orthorhombic Ti5Zn (Cmmm) by r2SCAN => net magnetic moment μ 0.00 μB per atom
SrPTe3 (P21/c), N on P's site by r2SCAN+rVV10 with HSE06 band edges => (-/2-) thermodynamic transition level above the valence band edge 1.44 eV, (-/2-) thermodynamic transition level below the conduction band edge 0.41 eV
tetragonal Ba5Pd2Sb (I4/mcm) by r2SCAN => total spin mag. moment incl. SO coupling 0.45 μB per formula unit
a-Hf–Ta–O (15.7 at.% Hf, 15.1 at.% Ta and 69.2 at.% O) by r2SCAN+rVV10 (remark: a learned potential made the glass; this method failed its lab check; its conductivities tend to be low) => harmonic (Allen-Feldman) thermal conductivity at 600 K 0.909 W/m·K
hexagonal ZrTiGe (P-62m) by r2SCAN => unscreened Drude plasma energy 2.58 eV, minimum principal-axis bare plasma energy ħω_p,min 1.74 eV, lowest plasmon excitation energy 17.78 eV, quasi-static Q_LSPR (−ε_1/ε_2) at 633 nm 0.22, opaque-surface solar absorptance α_sol 46 %, VLT (10 nm film) 32 %
β-TiCl3 (P63/mcm) by r2SCAN+U+rVV10 => principal component of the electric field gradient at the titanium site -9.81 ×10²¹ V/m², asymmetry parameter η of the Ti EFG tensor 0.00, Ti NQCC (absolute value) 58.6 MHz, frequency of the uppermost Ti NQR line 12.6 MHz, principal component of the electric field gradient at the chlorine site -6.96 ×10²¹ V/m², asymmetry parameter η of the Cl EFG tensor 0.28
rhombohedral Mg2NiCu3 (R-3m) by r2SCAN => modulus of elasticity in shear 52.2 GPa, Young's modulus of elasticity 136 GPa, Poisson ratio 0.30, crystallographic density D_x 6.02 g/cm³, bulk modulus (K) 112 GPa, Ranganathan–Ostoja-Starzewski anisotropy index 0.23
monoclinic C12H6KN4O2S (P21/m) by r2SCAN+rVV10 => 3p orbital population per K atom (occupied states) 6.0, band center ε_3p − E_VBM of occupied K states -13.07 eV, 2p orbital population per C atom (occupied states) 2.5, band center ε_2p − E_VBM of occupied C states -6.10 eV, 2p orbital population per O atom (occupied states) 4.8, band center ε_2p − E_VBM of occupied O states -4.94 eV
orthorhombic GdErB3C2 (Amm2), superlattice with a 1 + 1 repeat by PBEsol => crystallographic density D_x 7.632 g/cm³, average distance from each atom to its closest neighbor 1.768 Å, cell length a 3.628 Å, b-axis lattice constant 3.353 Å, c-axis length 13.63 Å, average nearest-neighbor distance around Gd (CN = 10) 2.633 Å
orthorhombic LiSnBr3 (Cmc21) by rev-vdW-DF2 => hole effective mass (harmonic mean over directions) 2.265 m₀
orthorhombic Rh6Zn5B (001) surface (Immm), 18.4-Å-thick slab by PBEsol => mean density of states in a window of roughly ±0.2 eV centred on E_F 0.669 states/eV per atom
monoclinic K2PbThTe4 (P2/m) by r2SCAN+rVV10 => cell volume per atom 37.5 Å3/atom
tetragonal PrOF (P4/nmm) by HSE06 => largest single-site spin moment (m_max) 1.902 μ_B
tetragonal Zr3NbN4 (I4/mmm) by r2SCAN => crystallographic density D_x 7.488 g/cm³, average distance from each atom to its closest neighbor 2.265 Å, cell length a 4.544 Å, c-axis length 9.076 Å, average Zr-site bond length (6 nearest neighbors) 2.270 Å
sulvanite-type Cu3TaTe4 by r2SCAN+rVV10 => 3d orbital population per Cu atom (occupied states) 9.8, band center ε_3d − E_VBM of occupied Cu states -2.56 eV, 5d orbital population per Ta atom (occupied states) 4.1, band center ε_5d − E_VBM of occupied Ta states -2.65 eV, 5s orbital population per Te atom (occupied states) 1.8, band center ε_5s − E_VBM of occupied Te states -11.36 eV
AgMnSe2 (R3m) by OFR2 => mean density of states in a window of roughly ±0.2 eV centred on E_F 0.358 states/eV per atom, average Fermi velocity 3.718 10⁵ m/s, degree of spin polarisation around E_F 94.36 %, largest single-site spin moment (m_max) 3.787 μ_B